First-principles data

r2SCAN gives Ti2Ni2AlSb (I-42d) (calculated at 600 K) a median phonon MFP for thermal transport of 42 nm, a median group velocity of heat-carrying phonons of 3.5 km/s and a median phonon lifetime (heat-carrying modes) of 9.4 ps. r2SCAN predicts that a slab cut parallel to the (101) plane of TaRu5Si4 (approximately 9 Å thick, indexed in the ordered unit cell, with Mo on the outermost Ru sites) has a near-Fermi-level density of states (DOS, window half-width ≈ 0.2 eV) of 0.460 states/eV per atom.